- HfSiO4 [I41/amd], Ge migration by the interstitial mechanism, zircon-type, charge +4: r²SCAN (remark: r2SCAN's barrier changed by +0.46 eV from the smaller supercell to the larger, so it may not be converged in the cell's size) migration energy (Em) parallel to [0 0 1] 1.26 eV, upper limit of the migration energy for three-dimensional diffusion 2.31 eV
- orthorhombic Ag3PS4 (silver tetrathiophosphate) [Pmn21], silver vacancy diffusion, ion charge: 1, path: the easiest: HSE06 on a learned potential's paths Em 0.32 eV
- tetragonal MgGeP2 (magnesium germanium diphosphide) [I-42d], magnesium vacancy diffusion, ion charge: 2, path: the easiest: r2SCAN on a learned potential's paths Em 0.64 eV
- ZnSe (zinc(II) selenide), interstitial boron (B_i) diffusion, q = +1: RPA+ on HSE06's orbitals (remark: this method missed its lab check) migration energy for three-dimensional diffusion 0.58 eV
- ordered zinc-blende In0.5Ga0.5As, interstitial carbon (C_i) diffusion, q = +2: HSE ΔEm for migration in the (0 0 1) plane 1.05 eV
- β-trisilicon tetranitride, interstitial chromium (Cr_i) diffusion, q = +2, unpaired electrons: 4: HSE (remark: this method missed its lab check) energy barrier to migration along [0 0 1] 0.36 eV
- cubic ordered AlSb0.25As0.75 [P-43m], interstitial aluminum (Al_i) diffusion, ion charge: 3, path: the easiest: HSE06 on a learned potential's paths Em 0.80 eV
- HfZrO4 [Pc], Ca migration by the interstitial mechanism, ordered ferroelectric, charge +2: r²SCAN (remark: r2SCAN's barrier changed by +0.34 eV from the smaller supercell to the larger, so it may not be converged in the cell's size) migration energy (Em) parallel to [1 0 0] 2.20 eV, upper-bound migration energy Em parallel to the (0 1 0) plane 2.31 eV, upper limit of the migration energy for three-dimensional diffusion 2.46 eV
- orthorhombic Sr3SiO [Pnma], interstitial strontium (Sr_i) diffusion, ion charge: 2, path: the easiest: r2SCAN+rVV10 on a learned potential's paths Em 0.21 eV
- BeO, H migration by the interstitial mechanism, wurtzite, charge -1: RPA+ on r2SCAN's orbitals (remark: this method missed its lab check) ΔEm for migration in the (0 0 1) plane 1.39 eV
- AlN (aluminium nitride), interstitial boron (B_i) diffusion, q = +3: RPA+ on r2SCAN's orbitals (remark: this method missed its lab check) ΔEm for migration in the (0 0 1) plane 1.17 eV
- GaP (gallium(III) phosphide), V_P-mediated As_P diffusion, q = -1: r²SCAN migration barrier in all three dimensions 2.56 eV, highest transition-state energy among solute hops 2.37 eV
- Ge (germanium), interstitial chlorine (Cl_i) diffusion, q = +1: RPA+ on r2SCAN's orbitals (remark: not checked against measurements) migration energy for three-dimensional diffusion 1.76 eV
- MgO (magnesia), interstitial aluminum (Al_i) diffusion, q = +1: r²SCAN migration barrier in all three dimensions 1.64 eV
- bulk 2H-tungsten disulphide, interstitial iron (Fe_i) diffusion, q = 0, unpaired electrons: 2: RPA+ on HSE06's orbitals (remark: HSE06's gap at that k-point is only 0.33 eV in one structure, and the RPA is unsure at small gaps; The program warned of gap_may_close; this method missed its lab check) ΔEm for migration in the (0 0 1) plane 0.67 eV
- monoclinic RuInO4 [P21/c], indium vacancy diffusion, ion charge: 3, path: the easiest: r2SCAN on a learned potential's paths Em 1.82 eV